First-principles data

Tl2BaTcI8 (P-1) by r2SCAN+rVV10 → abs(m_spin) on Tc (SOC) 2.19 μB
TaAm2ScO6 (P21/c, monoclinic) by r²SCAN → abs(m_spin) on Am (SOC) 5.89 μB